Computed values

We ran GGA-PBE on SrCuSi (space group No. 194) and found that its volume of the conventional unit cell is 137.6 Å³, its number of atoms in the cell is 6 and its volume per atom is 22.94 Å³.

When NbAl (space group No. 187) is calculated with PET-OMat-S (machine-learned potential), the cell volume V is 34.93 Å³ and the number of atoms in the cell is 2.

We ran GGA-PBE on CdMg3Se2Te2 (space group Cmm2) and found that its unit-cell volume (16 atoms) is 497.1 Å³.

When Ti7Ga (space group No. 225) is calculated with r²SCAN, the volume of the conventional unit cell is 540.8 Å³ and the number of atoms in the cell is 32.

We ran r²SCAN+rVV10 on CaLaCo (space group No. 12) and found that its volume of the conventional unit cell is 353.9 Å³ and its number of atoms in the cell is 12.

We ran GGA-PBEsol on BaSrTaNbO6 (space group F-43m) and found that its unit cell volume (40 atoms) is 531.4 Å³.

We ran PET-OMat-S (machine-learned potential) on NbNi4Al (space group F-43m) and found that its unit cell volume is 298.8 Å³ and its number of atoms in the cell is 24.

When GaAl5P6 (space group Cm) is calculated with GFN1-xTB (tight binding), the cell volume is 518.5 Å³ and the number of formula units Z is 2.

We ran r²SCAN+D4 on SbCl (space group No. 11) and found that its unit cell volume is 128.1 Å³ and its number of atoms in the cell is 4.

We ran r²SCAN on B20 NiSi (space group P213) and found that its unit cell volume is 88.96 Å³, its number of formula units Z is 4 and its volume per atom is 11.12 Å³.

We ran GGA-PBE on MgIn3AsTe4 (space group No. 8) and found that its volume of the unit cell (Z = 2) is 639.4 Å³.

When BaSrZr2O6 (space group P4/mmm) is calculated with MACE-MPA-0+D3(BJ) (machine-learned potential), the unit cell volume is 148.5 Å³ and the number of formula units Z is 1.